First-principles data

Q: What does DFT-r2SCAN give for Ag4 Si4 Sr3 (Immm)?
A: The per-atom electron population of the occupied Ag(4d) states is 9.8, the centroid of the occupied Ag 4d PDOS (E$_{F}$ = 0) is -5.30 eV, the per-atom electron population of the occupied Si(3p) states is 3.6 and the centroid of the occupied Si 3p PDOS (E$_{F}$ = 0) is -2.35 eV.

Q: What does DFT-r2SCAN give for F4 K1 La1 (Pnma)?
A: The per-atom electron population of the occupied F(2p) states is 5.6 and the fluorine 2p band centre (filled states only, valence band top at zero) is -1.01 eV.

Q: What does DFT-r2SCAN give for Ga2 O8 Si2 Sr1 (P2$_{1}$/c)?
A: The per-atom electron population of the occupied Ga(4s) states is 0.5, the gallium 4s band centre (filled states only, valence band top at zero) is -5.97 eV, the per-atom electron population of the occupied Ga(4p) states is 0.8, the gallium 4p band centre (filled states only, valence band top at zero) is -3.48 eV, the per-atom electron population of the occupied Si(3p) states is 0.9 and the silicon 3p band centre (filled states only, valence band top at zero) is -3.63 eV.

Q: What does DFT-r2SCAN give for Rh1 Sc3 Te2 Zr3 (P$\bar{6}$2m)?
A: The per-atom electron population of the occupied Te(5s) states is 1.6, the centroid of the occupied Te 5s PDOS (E$_{F}$ = 0) is -13.11 eV, the per-atom electron population of the occupied Te(5p) states is 4.3 and the centroid of the occupied Te 5p PDOS (E$_{F}$ = 0) is -5.04 eV.

Task: estimate the r²SCAN+rVV10 result for C$_{13}$H$_{10}$Cl$_{2}$O$_{3}$ (P$\bar{1}$).
Answer: per-atom electron population of the occupied Cl(3p) states 5.1 and chlorine 3p band centre (filled states only, valence band top at zero) -3.07 eV

Task: estimate the r²SCAN+rVV10 result for Ba2InPaS6 (P21/c).
Answer: per-atom electron population of the occupied Pa(5f) states 1.7, protactinium 5f band centre (filled states only, valence band top at zero) -1.01 eV, per-atom electron population of the occupied S(3p) states 4.8 and sulfur 3p band centre (filled states only, valence band top at zero) -1.48 eV

Task: estimate the r²SCAN+rVV10 result for Au1 Ba1 Sc1 Se3 (P2$_{1}$/m).
Answer: per-atom electron population of the occupied Ba(5p) states 6.0, barium 5p band centre (filled states only, valence band top at zero) -13.26 eV, per-atom electron population of the occupied Au(5d) states 9.7, gold 5d band centre (filled states only, valence band top at zero) -4.11 eV, per-atom electron population of the occupied Sc(3d) states 1.6 and per-atom electron population of the occupied Se(4p) states 4.9

Task: estimate the DFT-r2SCAN result for Ga1 La1 Ni2 Sb1 (P4/nmm).
Answer: per-atom electron population of the occupied Ga(4s) states 1.2, centroid of the occupied Ga 4s PDOS (E$_{F}$ = 0) -6.39 eV, per-atom electron population of the occupied Ga(4p) states 2.3, centroid of the occupied Ga 4p PDOS (E$_{F}$ = 0) -2.72 eV, per-atom electron population of the occupied Sb(5s) states 1.5 and centroid of the occupied Sb 5s PDOS (E$_{F}$ = 0) -10.03 eV

Task: estimate the DFT-r2SCAN result for Zr5ZnSi3 (P63/mcm).
Answer: per-atom electron population of the occupied Zr(4d) states 3.3, centroid of the occupied Zr 4d PDOS (E$_{F}$ = 0) -1.88 eV, per-atom electron population of the occupied Zn(3d) states 9.9, centroid of the occupied Zn 3d PDOS (E$_{F}$ = 0) -7.61 eV, per-atom electron population of the occupied Si(3p) states 3.0 and centroid of the occupied Si 3p PDOS (E$_{F}$ = 0) -2.65 eV

Q: What does r²SCAN+rVV10 give for I1 Si2 Te2 (P$\bar{1}$)?
A: The per-atom electron population of the occupied Si(3p) states is 2.6, the per-atom electron population of the occupied Te(5s) states is 1.8, the tellurium 5s band centre (filled states only, valence band top at zero) is -10.77 eV, the per-atom electron population of the occupied Te(5p) states is 4.2, the tellurium 5p band centre (filled states only, valence band top at zero) is -2.34 eV and the per-atom electron population of the occupied I(5p) states is 5.2.

Q: What does DFT-r2SCAN give for Au1 Ga2 Sc3 (P4/mmm)?
A: The per-atom electron population of the occupied Ga(4p) states is 2.5 and the centroid of the occupied Ga 4p PDOS (E$_{F}$ = 0) is -2.75 eV.

Q: What does r²SCAN+rVV10 give for K3Ag2CeCl9 (P-3m1)?
A: The per-atom electron population of the occupied K(3p) states is 6.0, the potassium 3p band centre (filled states only, valence band top at zero) is -13.43 eV, the per-atom electron population of the occupied Ag(4d) states is 9.8, the silver 4d band centre (filled states only, valence band top at zero) is -2.43 eV, the per-atom electron population of the occupied Ce(5d) states is 2.0 and the per-atom electron population of the occupied Ce(4f) states is 1.0.

Task: estimate the DFT-r2SCAN result for Sc2ZrAs3 (Pnma).
Answer: per-atom electron population of the occupied Sc(3d) states 1.8, centroid of the occupied Sc 3d PDOS (E$_{F}$ = 0) -3.01 eV, per-atom electron population of the occupied Zr(4d) states 3.0, per-atom electron population of the occupied As(4s) states 1.6, centroid of the occupied As 4s PDOS (E$_{F}$ = 0) -11.44 eV and per-atom electron population of the occupied As(4p) states 4.0

Q: What does DFT-r2SCAN give for Ca2Pd3Sn2 (C2/m)?
A: The per-atom electron population of the occupied Pd(4d) states is 9.5, the centroid of the occupied Pd 4d PDOS (E$_{F}$ = 0) is -3.04 eV, the per-atom electron population of the occupied Sn(5s) states is 1.6, the centroid of the occupied Sn 5s PDOS (E$_{F}$ = 0) is -7.46 eV, the per-atom electron population of the occupied Sn(5p) states is 3.1 and the centroid of the occupied Sn 5p PDOS (E$_{F}$ = 0) is -2.69 eV.

Task: estimate the DFT-r2SCAN result for perovskite-type EuRh$_{3}$B.
Answer: per-atom electron population of the occupied B(2p) states 2.4 and centroid of the occupied B 2p PDOS (E$_{F}$ = 0) -4.05 eV

Task: estimate the DFT-r2SCAN result for Li4 O6 Te1 Zn1 (C2).
Answer: per-atom electron population of the occupied O(2p) states 5.2 and oxygen 2p band centre (filled states only, valence band top at zero) -2.46 eV

Q: What does DFT-r2SCAN give for Ir6 Y5 Zr1 (Cmmm)?
A: The per-atom electron population of the occupied Y(4d) states is 2.1, the centroid of the occupied Y 4d PDOS (E$_{F}$ = 0) is -3.05 eV, the per-atom electron population of the occupied Zr(4d) states is 2.8, the centroid of the occupied Zr 4d PDOS (E$_{F}$ = 0) is -3.26 eV, the per-atom electron population of the occupied Ir(5d) states is 8.1 and the centroid of the occupied Ir 5d PDOS (E$_{F}$ = 0) is -2.78 eV.

Q: What does DFT-r2SCAN give for Cu1 Hf3 (Pm$\bar{3}$n)?
A: The per-atom electron population of the occupied Hf(5d) states is 3.2, the centroid of the occupied Hf 5d PDOS (E$_{F}$ = 0) is -1.51 eV, the per-atom electron population of the occupied Cu(3d) states is 9.6 and the centroid of the occupied Cu 3d PDOS (E$_{F}$ = 0) is -3.20 eV.

Q: What does DFT-r2SCAN give for La3CoC4 (C2/m)?
A: The per-atom electron population of the occupied C(2p) states is 3.1 and the centroid of the occupied C 2p PDOS (E$_{F}$ = 0) is -4.77 eV.

Task: estimate the DFT-r2SCAN result for Co1 Fe1 Sc1 Ta1 (F$\bar{4}$3m).
Answer: per-atom electron population of the occupied Co(3d) states 7.8 and centroid of the occupied Co 3d PDOS (E$_{F}$ = 0) -2.28 eV

Task: estimate the r²SCAN+rVV10 result for RbAlBr6 (P1).
Answer: per-atom electron population of the occupied Rb(4p) states 6.0, rubidium 4p band centre (filled states only, valence band top at zero) -9.35 eV, per-atom electron population of the occupied Al(3p) states 1.6, per-atom electron population of the occupied Br(4p) states 5.3 and bromine 4p band centre (filled states only, valence band top at zero) -1.49 eV

Q: What does r²SCAN+rVV10 give for C$_{10}$H$_{16}$N$_{4}$O$_{7}$Zn (P$\bar{1}$)?
A: The per-atom electron population of the occupied C(2p) states is 2.4, the carbon 2p band centre (filled states only, valence band top at zero) is -4.72 eV, the per-atom electron population of the occupied O(2p) states is 4.8 and the oxygen 2p band centre (filled states only, valence band top at zero) is -2.67 eV.

Q: What does r²SCAN+rVV10 give for Mo6 Te6 Zn1 (C2)?
A: The per-atom electron population of the occupied Te(5p) states is 4.4 and the centroid of the occupied Te 5p PDOS (E$_{F}$ = 0) is -3.54 eV.

Q: What does r²SCAN+rVV10 give for C$_{10}$H$_{22}$N$_{4}$O$_{8}$ (P1)?
A: The per-atom electron population of the occupied N(2p) states is 4.0 and the nitrogen 2p band centre (filled states only, valence band top at zero) is -5.32 eV.